{"compound": "Hf5WCo4", "space_group": "P4/mmm", "method": "PBEsol", "formation energy [eV/atom]": -0.28}
{"compound": "ZnTeO4", "space_group": "No. 30", "method": "r²SCAN", "remark": "signs depend on the cell's orientation", "electrons' part of the Pockels coefficient (r51) [pm/V]": -1.22, "electrons' part of the Pockels coefficient (r42) [pm/V]": -1.19, "electrons' part of the Pockels coefficient (r13) [pm/V]": -1.30, "electrons' part of the Pockels coefficient (r23) [pm/V]": -1.20, "electrons' part of the Pockels coefficient (r33) [pm/V]": 0.05}